Calculated properties

[GFN1-xTB (tight binding)] SiC (P3m1), +0.75% biaxial strain in the (0001) plane: strain-induced change in total energy = 1.861 meV/atom, direction-averaged in-plane stress σip (positive for tension) = 3.405 GPa
[AM05] tetragonal potassium lithium selenide KLiSe (No. 129), +0.75% biaxial strain in the (110) plane: strain-induced change in total energy = 0.336 meV/atom, direction-averaged in-plane stress σip (positive for tension) = 0.385 GPa
[Stillinger-Weber (force field)] wurtzite CdSe (P63mc), -2% biaxial strain in the (0001) plane: strain-induced change in total energy = 8.152 meV/atom, direction-averaged in-plane stress σip (positive for tension) = -2.417 GPa
[PET-OMat-S+D3(BJ) (machine-learned potential)] Li3Sb (Fm-3m), -1.6% uniaxial strain along [110]: strain-induced change in total energy = 0.837 meV/atom, uniaxial stress (tension positive) = -1.075 GPa
[PET-OMat-S+D3(BJ) (machine-learned potential)] Hf5S2Se8 (P-3m1), -1.5% biaxial strain in the (0001) plane: strain-induced change in total energy = 4.774 meV/atom, direction-averaged in-plane stress σip (positive for tension) = -2.152 GPa
[PET-OMAD-S (machine-learned potential)] α-Ti (P63/mmc), -1.2% biaxial strain in the (0001) plane: strain-induced change in total energy = 3.100 meV/atom, direction-averaged in-plane stress σip (positive for tension) = -2.208 GPa
[PET-OMat-S (machine-learned potential)] Ag (Fm-3m), -3% biaxial strain in the (001) plane, other dimensions held: strain-induced change in total energy = 19.40 meV/atom, direction-averaged in-plane stress σip (positive for tension) = -6.438 GPa
[PET-MAD-S 1.6 (machine-learned potential)] η2-AlCu (C2/m), +2.4% biaxial strain in the (100) plane: strain-induced change in total energy = 11.34 meV/atom, direction-averaged in-plane stress σip (positive for tension) = 5.426 GPa
[PET-MAD-S 1.6 (machine-learned potential)] wurtzite AlN (No. 186), -1.5% uniaxial strain along [1-100]: strain-induced change in total energy = 2.333 meV/atom, uniaxial stress (tension positive) = -4.872 GPa
[PET-MAD-S 1.6 (machine-learned potential)] B2 ZrRu (Pm-3m), -1.5% biaxial strain in the (001) plane: strain-induced change in total energy = 7.529 meV/atom, direction-averaged in-plane stress σip (positive for tension) = -4.724 GPa
[PET-OMat-S (machine-learned potential)] Al2AsSb (P-4m2), +1.5% biaxial strain in the (001) plane: strain-induced change in total energy = 3.257 meV/atom, direction-averaged in-plane stress σip (positive for tension) = 1.273 GPa
[MACE-MPA-0 (machine-learned potential)] ScInN2 (R-3m), +1.2% biaxial strain in the (10-10) plane: strain-induced change in total energy = 3.208 meV/atom, direction-averaged in-plane stress σip (positive for tension) = 3.416 GPa